Simulation summary

optB88-vdW gives SnGeTe4 (space group P-42c) (remark: doubtful: it includes the strain energy of another functional's geometry) an E_form of -0.01 eV atom⁻¹.